Computed values

Co2MnPt (Pmmm) / LDA (remark: not the ground state; doubtful: the cells may be in different spin or electronic states, so their differences needn't come from the stated change) / volume of the unit cell (4 atoms) 44.49 Å³
AlW (I41/amd) / EAM (force field) (remark: doubtful) / volume of the unit cell 138.7 Å³ / number of atoms in the cell 8
CoMn4Nb (F-43m) / r2SCAN (remark: doubtful) / volume of the unit cell 311.1 Å³ / number of formula units Z 4
Cs2NaInI4 (P2/m) / PBEsol / volume of the unit cell 362.4 Å³ / number of atoms in the cell 8
MgO3Si post-perovskite / r2SCAN / volume of the unit cell (Z = 4) 162.4 Å³
K2O5Si2 (Cc) / r2SCAN / volume of the unit cell (Z = 12) 1655 Å³ / volume per atom 15.32 Å³
RuWO5 (Pm) / PET-OMat-S (machine-learned potential) / volume of the unit cell (7 atoms) 93.68 Å³ / volume per atom 13.38 Å³
Au2Nb (P6/mmm) / vdW-DF2 / volume of the unit cell 57.93 Å³ / number of formula units Z 1
Ga2GdInO6 (Cm) / MACE-MPA-0 (machine-learned potential) / volume of the unit cell (20 atoms) 260.0 Å³ / volume per atom 13.00 Å³
Cl2Cu (P21/c) / LDA (remark: doubtful) / volume of the unit cell 107.4 Å³ / number of formula units Z 2
SnZn2SeTe2 (P3m1) / r2SCAN / volume of the unit cell 185.5 Å³ / number of formula units Z 1 / volume per atom 30.91 Å³
wurtzite CdS / PET-MAD-S 1.6 (machine-learned potential) / volume of the unit cell (4 atoms) 101.4 Å³ / volume per atom 25.35 Å³
Al5As4In2P3 (R3m) / SCAN+rVV10 / volume of the unit cell (hexagonal axes) 969.3 Å³ / number of formula units Z 3
W4Co8NiPt3 (I4/mmm) / MACE-MPA-0 (machine-learned potential) / volume of the unit cell 408.0 Å³ / number of atoms in the cell 32 / volume per atom 12.75 Å³
FO5PbSeV (Pbca) / PBEsol / volume of the unit cell (72 atoms) 1029 Å³
Ag2GeS3 (Cmc21) / PBEsol / volume of the unit cell 517.2 Å³ / number of atoms in the cell 24
HfO6Pb2Sn (P4/mmm) / PBEsol / volume of the unit cell (10 atoms) 137.0 Å³
Ga3Y (Pm-3m) / SCAN / volume of the unit cell 75.95 Å³ / number of formula units Z 1
Pb3Sn3S4Se2 (Cm) / PBEsol / volume of the unit cell (24 atoms) 612.6 Å³ / volume per atom 25.52 Å³
N3TaW2 (R32) / r2SCAN / volume of the unit cell (hexagonal axes, 18 atoms) 186.7 Å³
AlGaNP (Pmm2) / r²SCAN+D3(BJ) / volume of the unit cell 59.77 Å³ / number of formula units Z 1
In3Ni2 (P-3m1) / PET-MAD-S 1.6 (machine-learned potential) / volume of the unit cell (Z = 1) 87.47 Å³
PbMg7S6Se2 (P3m1) / r2SCAN / volume of the unit cell (Z = 1) 396.6 Å³ / volume per atom 24.78 Å³
AlLiMg2Se4 (Cm) / PBEsol / volume of the unit cell 392.7 Å³ / number of atoms in the cell 16
B2 AuY / PBEsol / volume of the unit cell (Z = 1) 44.75 Å³
Al2In2NPAs2 (C2) / r2SCAN / volume of the unit cell 674.2 Å³ / number of atoms in the cell 32 / volume per atom 21.07 Å³
Nb4Pb2Ta19 (P4/mmm) / r2SCAN / volume of the unit cell 474.2 Å³ / number of formula units Z 1
ordered Ba0.25Sr0.5Ca0.25Te (P2/m) / r2SCAN / volume of the unit cell 305.1 Å³ / number of atoms in the cell 8
MgIn2GeN4 (I-42m) / r2SCAN / volume of the unit cell 217.6 Å³ / number of formula units Z 2
C4Ta5Ti3 (Cm) / MACE-MPA-0 (machine-learned potential) / volume of the unit cell 325.5 Å³ / number of formula units Z 2
ordered In2Sb0.5As2.5 (Imm2) / PBEsol / volume of the unit cell (20 atoms) 587.5 Å³ / volume per atom 29.38 Å³
Sc2V4Zn3N3 (C2/c) / r2SCAN / volume of the unit cell (48 atoms) 598.6 Å³